Cs6H4S in Cmcm, #63 | r²SCAN+rVV10 | volume of the conventional unit cell (Z = 4) 1479 Å³
NaAlO2 in I-42d, #122 | r²SCAN | volume of the conventional unit cell 194.9 Å³ | number of atoms in the cell 16
Rb in Im-3m, #229 | GGA-PBE | volume of the conventional unit cell 182.2 Å³ | number of atoms in the cell 2
Ca2Au3Al4Sn in P-4m2, #115 | r²SCAN | volume of the conventional unit cell (10 atoms) 208.6 Å³
ordered VMo0.5W0.5 in Pmmm, #47 | r²SCAN+SOC | volume of the conventional unit cell (4 atoms) 57.98 Å³ | volume per atom 14.49 Å³
TiSnSSe3 in Cm, #8 | r²SCAN+rVV10 | volume of the conventional unit cell 289.3 Å³ | number of formula units Z 2 | volume per atom 24.11 Å³
In2GaAlSe6 in Cm, #8 | SevenNet-0 (machine-learned potential) | volume of the conventional unit cell 506.3 Å³ | number of formula units Z 2 | volume per atom 25.32 Å³
Mg2Cd2TeSe3 in C2, #5 | r²SCAN | volume of the conventional unit cell 466.1 Å³ | number of formula units Z 2
Ni5Cu in Cm, #8 | GGA-PBE | volume of the conventional unit cell (Z = 2) 132.9 Å³ | volume per atom 11.08 Å³
La2MnTi3O10 in I-4m2, #119 | GGA-PBEsol | volume of the conventional unit cell 392.8 Å³ | number of formula units Z 2
Ba2ZrSnO6 in Fm-3m | r²SCAN0 | volume of the conventional unit cell 568.5 Å³ | number of formula units Z 4
Fe7Pd3 in P4/nmm, #129 | r²SCAN | volume of the conventional unit cell 258.2 Å³ | number of formula units Z 2
Pb2Mg2SeSTe2 in Pm, #6 | N12 | volume of the conventional unit cell (8 atoms) 211.7 Å³
MoRu3 in I4/mmm, #139 | optB86b-vdW | volume of the conventional unit cell 112.6 Å³ | number of formula units Z 2
ordered IrI0.5Br2.5 in P1, #1 | rev-vdW-DF2 | volume of the conventional unit cell 225.6 Å³ | number of atoms in the cell 8
LaPt2Cu3 in Cmmm, #65 | r²SCAN | volume of the conventional unit cell 198.1 Å³ | number of atoms in the cell 12